First-principles data

| Crystal | Symmetry | Case | Method | Remark | Result |
|---|---|---|---|---|---|
| triclinic RuP3O9 | P-1 | - | DFT-r2SCAN | - | shear modulus 31.2 GPa; Young's modulus 66.7 GPa; negative ratio of transverse to axial strain 0.07; density ρ 3.07 g cm⁻³; bulk modulus (K) 22.9 GPa; universal anisotropy index A^U 1.9 |
| Ge0.875Sn0.125/Si0.15625Ge0.84375 on Ge(001) | - | - | HSE06 with spin–orbit coupling | - | hole barrier from Ge0.875Sn0.125 into Si0.15625Ge0.84375 0.352 eV; calculated E_g(Si0.15625Ge0.84375) 0.844 eV |
| tetragonal NbNO5 | P4/nmm | - | DFT-PBEsol | doubtful: two programs disagree under PBEsol | elastic stiffness coefficient c33 185.1 GPa |
| AgPSe3 | C2/m | - | r²SCAN with spin–orbit coupling | The undoped crystal's own electrons and holes change the coefficient by 10 μV/K or more up to 10¹⁹ per cm³ at 900 K, and the second set's often at heavier doping and lower temperature too. Those values hang on the gap, and on giving electrons and holes the same relaxation time. r2SCAN usually makes a gap too narrow. HSE06 gives these bands a gap of 1.53 eV | thermopower of the undoped material at 600 K assuming DOS-proportional scattering -311 μV K⁻¹; thermopower of the undoped material at 900 K assuming DOS-proportional scattering -176 μV K⁻¹ |
| cubic ScMgRhCu | F-43m | - | DFT-r2SCAN | - | PDOS(E_F) of scandium 3d orbitals per eV per atom of Sc 0.93; PDOS(E_F) of rhodium 4d orbitals per eV per atom of Rh 0.47; PDOS(E_F) of copper 3d orbitals per eV per atom of Cu 0.087 |
| trigonal Sr3PoSe2 | P-3m1 | - | r²SCAN+rVV10 | - | m_e* (DOS) 0.97 m0; effective density of states for electrons at T = 300 K 2.4e+19 per cm³; splitting between the lowest and second-lowest conduction bands 1.41 eV; hole eff. mass 0.89 m0; density of states effective mass of holes 1.5 m0; valence-band effective DOS at 300 K 4.6e+19 per cm³ |
| monoclinic hafnium oxide | - | Ti–Y defect pair (Ti_Hf–Y_Hf) | PBE0 | the host may rearrange around Ti_Hf–Y_Hf(+1) | trap level E_t − E_v (1+/0) 0.64 eV |
| monoclinic FeNi3 | C2/m | - | DFT-r2SCAN | - | PDOS(E_F) of iron 3d orbitals per eV per atom of Fe 0.66; PDOS(E_F) of nickel 3d orbitals per eV per atom of Ni 0.91 |
| Y2Rh3Ir2B4 | Fmmm | - | DFT-r2SCAN | - | D(E_F) 0.35 per eV per atom |
| orthorhombic BiPd3O6 | Cmmm | - | DFT-r2SCAN | - | Re(ε) at 633 nm 7.7; imaginary permittivity ε″ at 633 nm 10 |
| hexagonal magnesium boron nitride | - | hole carriers | r²SCAN with spin–orbit coupling | - | S (900 K, doping 1e+18 cm⁻³) 826 μV K⁻¹; S (900 K, doping 1e+19 cm⁻³) 628 μV K⁻¹; S (900 K, doping 1e+20 cm⁻³) 430 μV K⁻¹; S (900 K, doping 1e+21 cm⁻³) 233 μV K⁻¹ |
| monoclinic BeB2C4 | Cm | - | DFT-HSE06 | - | calculated E_g 0.43 eV |
| Y3Mg2Al | P4/mmm | - | DFT-PBEsol | - | lowest optical-branch frequency at the BZ center (negative for an imaginary mode) 82.35 cm^-1; 300 K lattice-scattering resistivity in the basal plane 82.10 μΩ-cm; c-axis ρ_e-ph at 300 K 83.69 μΩ-cm; electron-phonon interaction constant lambda 0.547; electron mean free path at 300 K 2.861 nm |
| cubic In4As3P | P-43m | - | DFT-HSE06 | - | calculated E_g 0.66 eV |
| Mn2HfSe6 | C2/m | at 300 K | r²SCAN+rVV10 | - | median group speed of heat-carrying modes in the direction of best heat conduction 1.7 km/s; median lifetime of heat-carrying phonons along the direction of highest thermal conductivity 18 ps |
| monoclinic Tl3Y2USe6 | C2/m | - | r²SCAN+rVV10 | - | E(VB) − E(VB−1) in the spin channel of the valence-band maximum 0.00 eV |